SnLi2TeO6 [Pnn2]
functional: DFT-r2SCAN
cell volume: 218.6 Å³
number of formula units Z: 2

hexagonal La2O3 [P-3m1]
functional: DFT-HSE06
cell volume: 81.65 Å³
number of formula units Z: 1

rutile SnO2
functional: rigid-ion Morse (force field)
cell volume: 71.80 Å³
number of atoms in the cell: 6

WFe3O6 [P-1]
functional: PBE+U
cell volume: 239.6 Å³
number of atoms in the cell: 20

SnCaN2O8 [C2/m]
functional: DFT-r2SCAN
cell volume (24 atoms): 267.0 Å³

V3CrP3 [C2/m]
functional: DFT-PBE
cell volume: 360.4 Å³
number of formula units Z: 4

GaAuLa [I4_1md]
functional: DFT-r2SCAN
cell volume (12 atoms): 295.0 Å³
volume per atom: 24.58 Å³

In5P3Bi2 [I-4m2]
functional: DFT-PBEsol
cell volume (20 atoms): 598.1 Å³

SnSe [R-3m]
functional: r2SCAN+rVV10
cell volume (hexagonal axes, Z = 6): 344.8 Å³

Ca2ZnN2 [I4/mmm]
functional: PET-OMAD-S (machine-learned potential)
cell volume: 156.2 Å³
number of atoms in the cell: 10

BaSr2Hg3 [P-3m1]
functional: SevenNet-l3i5 (machine-learned potential)
cell volume: 206.4 Å³
number of atoms in the cell: 6

CoIrNb [Cmcm]
functional: DFT-PBEsol
cell volume: 163.5 Å³
number of atoms in the cell: 12
volume per atom: 13.63 Å³

IrTi7Si8 [Pm]
functional: DFT-PBEsol
cell volume: 229.4 Å³
number of atoms in the cell: 16

CdZn2Se3 [Cmc2_1]
functional: DFT-r2SCAN
cell volume: 591.0 Å³
number of atoms in the cell: 24
volume per atom: 24.62 Å³

Sn7In6 [R-3m]
functional: r2SCAN+rVV10
cell volume (hexagonal axes): 1096 Å³
number of formula units Z: 3
volume per atom: 28.11 Å³

Au2InSn [P4/mmm]
functional: DFT-PBEsol
cell volume (Z = 1): 82.66 Å³